Calculated properties

CeNiAl2 (Cmcm, No. 63) by PBEsol, at 300 K with vibrations -> atomic volume at room temperature with phonon contributions (PBEsol) 18.13 A^3/atom
LiPtBi (F-43m, No. 216) by linear response in PBEsol -> total EPC strength 0.62